Cu2ZnAl2 [P-3m1]
functional: DFT (PBEsol)
density ρ: 5.74 g/cm^3
electronic DOS g(E_F): 0.17 per eV per atom

YPt4In4 [P6_3/mmc]
functional: r2SCAN meta-GGA
density ρ: 12.17 g/cm^3
energy relative to competing phases: -6 meV per atom
E_coh: 4.87 eV per atom
electronic DOS g(E_F): 0.37 per eV per atom

Pb5Te4Se [R-3m]
functional: r²SCAN+rVV10
formation energy: -0.52 eV per atom

inverse perovskite La3InN
functional: DFT (PBEsol)
bulk elastic modulus: 72 GPa

ZrO(CO3) [Amm2]
functional: r²SCAN+rVV10
mean atomic volume: 9.7 A^3/atom

BeTe [F-43m]
functional: CHGNet 0.3.0+D3(BJ) (machine-learned potential)
mean atomic volume: 21.7 A^3/atom

Nb2SiAs [P6_3/mmc]
functional: PW91
calculated energy gap: 0.00 eV

Ge2Bi2Se5 [P-3m1], sheet, 1 layer
functional: r²SCAN+rVV10
cleavage energy E_cl: 0.29 J/m2